Simulation summary

With r2SCAN meta-GGA, we obtain for Li2Ti2Ir2GaSi [P-4m2] a net spin magnetisation including spin-orbit coupling of 0.00 μB per formula unit. Calculations on La5Ga2Bi2 [Cmce] with r²SCAN+rVV10 yield a net spin magnetisation including spin-orbit coupling of 1.09 μB per formula unit. Calculations on La5Sn2OSe [P4/mmm] with r²SCAN+rVV10 yield a net spin magnetisation including spin-orbit coupling of 0.86 μB per formula unit. With r2SCAN meta-GGA, we obtain for K6PtF12 [R-3] a net spin magnetisation including spin-orbit coupling of 1.95 μB per formula unit. With r²SCAN+U, we obtain for Li4Sn3V5O16 [P1] a net spin magnetisation including spin-orbit coupling of 9.00 μB per formula unit. Calculations on Ca2Ni3Pt [R-3m] with r2SCAN meta-GGA yield a net spin magnetisation including spin-orbit coupling of 0.13 μB per formula unit. With r2SCAN meta-GGA, we obtain for LaNiPt2 [R-3m] a net spin magnetisation including spin-orbit coupling of 0.43 μB per formula unit. With r²SCAN+U, we obtain for Mn3PaO8 [C2/m] a net spin magnetisation including spin-orbit coupling of 10.00 μB per formula unit. Calculations on Sc5SnGe2 [I4/mcm] with r2SCAN meta-GGA yield a net spin magnetisation including spin-orbit coupling of 1.02 μB per formula unit. Calculations on Sc4GaBiO [Cmcm] with r2SCAN meta-GGA yield a net spin magnetisation including spin-orbit coupling of 1.65 μB per formula unit.